DFT results

Task: estimate the r²SCAN+U result for K4U3MoO12 [I4/mmm].
Answer: square root of the c-axis mean-square displacement (MSD) of K at 298 K 0.115 angstrom, u_rms of K perpendicular to c at 298 K 0.116 angstrom, square root of the c-axis mean-square displacement (MSD) of U at 298 K 0.050 angstrom, u_rms of U perpendicular to c at 298 K 0.052 angstrom, square root of the c-axis mean-square displacement (MSD) of Mo at 298 K 0.057 angstrom and u_rms of Mo perpendicular to c at 298 K 0.060 angstrom

Q: What does r2SCAN meta-GGA give for Ta2GeSi3 [P4/nmm]?
A: The electronic DOS in a window of about ±0.4 eV centered on the Fermi energy is 0.264 states/eV per atom.

Task: estimate the r2SCAN meta-GGA result for BaMg9Pt2 [I4_1/amd, no. 141].
Answer: formation enthalpy -0.42 eV/atom

Task: estimate the r2SCAN meta-GGA result for Co7Ga [Fm-3m].
Answer: atomic volume 11.2 Å³/atom

Q: What does r2SCAN meta-GGA give for HfRh3B [Pm-3m, no. 221]?
A: The arithmetic mean of the phonon frequencies is 232 cm⁻¹, the Debye temperature Θ_D based on the mean phonon frequency ⟨ω⟩ is 446 K, the maximum phonon gap is 247 cm⁻¹, the ZPE is 43.2 meV per atom and the specific isochoric heat capacity c_v at T = 298 K is 0.217 J g⁻¹ K⁻¹.

Q: What does r2SCAN meta-GGA give for Ca2LuCo7P3 [I-4m2, no. 119] (remark: doubtful: the cell isn't fully relaxed)?
A: The electronic DOS in a window of about ±0.4 eV centered on the Fermi energy is 0.687 states/eV per atom, the spin polarization ratio near the Fermi energy is -24.92 % and the largest local magnetic moment (spin contribution) is 1.780 Bohr magnetons.

Q: What does PET-OMat-S (machine-learned potential) give for Ca4NiPd3Zn2 [C2, no. 5] (remark: without LO-TO splitting)?
A: The highest optical phonon frequency at Γ is 204 cm⁻¹.

Q: What does r²SCAN+rVV10 give for C6H3Ag2ClO4S [P2_1/c, no. 14]?
A: The m*_e (∥ layers) is 1.0 m_e, the density of states effective mass for electrons is 2.2 m_e, the CB effective density of states at 300 K is 8.3e+19 cm^-3, the E_CB2 − E_CB1 is 0.31 eV, the hole effective mass is 8.9 m_e and the in-plane hole effective mass is 12 m_e.

Task: estimate the r²SCAN+rVV10 result for LaSe(100) [Fm-3m]/BaTiO3(11-20) [R3m].
Answer: shortest nearest-neighbor distance across the interface 2.17 angstrom and interface dipole potential -1.27 eV

Q: What does r2SCAN meta-GGA give for Ti4Rh3Pd2 [C2/m, no. 12]?
A: The interband ε_2 at 0.5 eV is 88, the interband ε_2 at 0.75 eV is 59, the interband ε_2 at 1 eV is 41, the interband ε_2 at 1.25 eV is 32, the interband ε_2 at 1.5 eV is 28 and the interband ε_2 at 2 eV is 23.

Task: estimate the r²SCAN+rVV10 result for a-(SnO2)0.815(In2O3)0.087(ZnO)0.098 (remark: a learned potential made the glass).
Answer: specific heat capacity in the harmonic approximation at 500 K 0.443 J g⁻¹ K⁻¹ and specific heat capacity in the harmonic approximation at 600 K 0.458 J g⁻¹ K⁻¹

Q: What does optB88-vdW give for V2Ir3Ga [P4/mmm]?
A: The electronic DOS in a window of about ±0.2 eV centered on the Fermi energy is 0.809 states/eV per atom.

Task: estimate the r²SCAN+rVV10 result for CaMg2As2(0001) [P-3m1]/Si3N4(10-10) [P31c].
Answer: work of separation (WoS) 1.96 J/m², shortest nearest-neighbor distance across the interface 1.95 angstrom and interface dipole potential -0.95 eV

Q: What does r2SCAN meta-GGA give for C1b MnAuSb?
A: The elastic constant C11 is 104 GPa, the elastic constant C12 is 78.9 GPa and the elastic constant C44 is 33.6 GPa.

Task: estimate the HSE06 hybrid DFT result for NaTl4Br3I2 [C2/m, no. 12].
Answer: formation enthalpy -1.03 eV/atom

Task: estimate the r2SCAN meta-GGA result for NdRu4B4 [I4_1/acd, no. 142].
Answer: nearest-neighbour spacing d(B–B) 1.82 angstrom, NN Ru–B separation 2.14 angstrom and NN Nd–Ru separation 2.95 angstrom

Task: estimate the r²SCAN with HSE06 band edges result for Co on Mo's site in ErMoO4F [P21/c] (in the growth that favours it most).
Answer: ΔE_f(q = +1) with the Fermi energy at the VBM 3.24 eV, ΔE_f(q = 0) with the Fermi energy at the VBM 4.62 eV, ΔE_f(q = -1) with the Fermi energy at the VBM 6.86 eV, ΔE_f(q = -2) with the Fermi energy at the VBM 9.79 eV and ΔE_f(q = -3) with the Fermi energy at the VBM 14.34 eV

Q: What does HSE06 hybrid DFT give for HgCd4SSe4 [R3m, no. 160] (in the HgZn4SSe4 lattice) (remark: without LO-TO splitting)?
A: The highest optical phonon frequency at Γ is 344 cm⁻¹.

Q: What does r2SCAN meta-GGA give for ZrRuPdGa [I-4m2, no. 119]?
A: The NN Ru–Ga separation is 2.76 angstrom, the NN Zr–Pd separation is 2.76 angstrom and the NN Zr–Ru separation is 2.76 angstrom.

Q: What does r²SCAN+rVV10 give for Li2NpBr6 [P-31m, no. 162]?
A: The magnetic moment is 0.33 μB per atom.

Task: estimate the r2SCAN meta-GGA result for Sc4MgCu2Ag [R-3m].
Answer: principal component of the electric field gradient at the magnesium site -0.47 ×10²¹ V/m², asymmetry parameter of the electric field gradient at Mg 0.00, magnitude of e²qQ/h at the Mg site 2.25 MHz, highest pure quadrupole resonance frequency of magnesium 0.674 MHz, principal component of the electric field gradient at the copper site 0.73 ×10²¹ V/m² and asymmetry parameter of the electric field gradient at Cu 0.00

Task: estimate the r2SCAN meta-GGA result for CaCoB4 [Pbam, no. 55].
Answer: n(Co 3d) per atom summed over filled states 7.7, DOS-weighted average of E − E_F over occupied Co 3d states -2.31 eV, n(B 2p) per atom summed over filled states 2.6 and DOS-weighted average of E − E_F over occupied B 2p states -4.16 eV

Q: What does r²SCAN+U give for Cr2PaTiO8 [I-4m2, no. 119]?
A: The density of states effective mass for electrons is 1.2 m_e, the CB effective density of states at 300 K is 3.2e+19 cm^-3, the energy distance to the next-lowest conduction band with the same spin orientation is 0.18 eV, the separation between the spin-up and spin-down conduction band minima is 0.42 eV, the hole effective mass is 3.7 m_e and the m*_DOS,h is 2.5 m_e.

Q: What does HSE06 hybrid DFT give for N on S's site in Mg2HgCdS4 [I-42m] (remark: further charges may be stable)?
A: The (+1/+3) thermodynamic transition level above the valence band edge is 0.52 eV, the (+1/+3) thermodynamic transition level below the conduction band edge is 2.06 eV, the (−1/+1) thermodynamic transition level above the valence band edge is 0.90 eV and the (−1/+1) thermodynamic transition level below the conduction band edge is 1.68 eV.